Simulation summary

Crystal & Symmetry & Case & Method & Remark & Result \\
\hline
YBO$_{2}$Te & No. 36 & - & DFT-r2SCAN & - & mean energy of the longitudinal polar phonons 38 meV \\
Pd$_{21}$Ge$_{8}$ & No. 88 & for T = 300 K & DFT-r2SCAN & - & phonon frequency below which 50% of the heat is carried 29 cm^-1; phonon frequency below which 90% of the heat is carried 118 cm^-1 \\
Si0.40625Ge0.59375/Si0.9375Ge0.0625 on Si(001) & - & - & HSE06 + SOC & - & barrier height for electrons going from Si$_{0.40625}$Ge$_{0.59375}$ to Si$_{0.9375}$Ge$_{0.0625}$ -0.194 eV; barrier height for holes going from Si$_{0.40625}$Ge$_{0.59375}$ to Si$_{0.9375}$Ge$_{0.0625}$ 0.554 eV; calculated band gap of Si$_{0.40625}$Ge$_{0.59375}$ 0.713 eV; calculated band gap of Si$_{0.9375}$Ge$_{0.0625}$ 1.07 eV \\
U2NiAgSn2 & P-6m2 & - & SOGGA11 & doubtful & atomic volume 20.8 Å³ per atom \\
MoSn$_{2}$Sr$_{3}$O$_{9}$ & No. 12 & - & r2SCAN+U & - & density ρ 6.17 g/cm³ \\
GaCuSrF$_{6}$ & No. 5 & - & DFT-r2SCAN & - & energy above hull (E$_{hull}$) 119 meV atom⁻¹; cohesive energy of the solid 4.45 eV per atom; density ρ 4.30 g/cm³ \\
Sc$_{2}$Te$_{3}$ & No. 70 & scandium interstitial, under the most favorable growth conditions for the defect & r2SCAN+rVV10 with HSE06 band edges & further charges may be stable & ΔE$_{f}$(q = +3) with the Fermi energy at the VBM -0.89 eV; ΔE$_{f}$(q = +2) with the Fermi energy at the VBM -0.38 eV; ΔE$_{f}$(q = +1) with the Fermi energy at the VBM 0.18 eV; ΔE$_{f}$(q = 0) with the Fermi energy at the VBM 0.77 eV \\
cubic TiN(100) deposited on rhombohedral RbLaS₂(10-14) & - & - & r2SCAN+rVV10 with HSE06 band edges & this method failed a lab check: a barrier's change between two metals on one substrate & n-SBH 0.659 eV; p-SBH 2.77 eV \\
Mo$_{3}$WTe$_{2}$S$_{6}$ & No. 187 & for T = 300 K & r2SCAN+rVV10 & - & v$_{median}$ of heat carriers along the axis of smallest κ 1.5 km/s; median heat-carrier lifetime in the least thermally conductive direction 180 ps \\
TaZrCa$_{2}$N$_{4}$ & No. 10 & - & DFT-r2SCAN & - & ħω_p (intraband, unscreened) 4.36 eV; minimum principal-axis bare plasma energy ħω_p,min 4.05 eV; lowest-energy plasmon 1.63 eV; width of the transparency window above the plasmon 0.96 eV; α$_{s}$ (opaque sample) 58 %; VLT (10 nm film) 87 % \\
CuRuHfSc & No. 99 & - & DFT-r2SCAN & - & plasma frequency 4.98 eV; rms Fermi velocity ⟨v_F²⟩^(1/2) 5.42 ×10⁵ m/s; resistivity–mean free path product (ρλ) 11.0 ×10⁻¹⁶ Ω m²; minimum plasma frequency 4.63 eV; largest intraband plasma frequency 5.61 eV; product of bulk resistivity and mean free path (ρ$_{0λ}$) along the optimal axis 9.08 ×10⁻¹⁶ Ω m² \\
Rh$_{3}$Hf$_{5}$ & No. 123 & - & DFT-r2SCAN & - & K$_{0}$ 165 GPa \\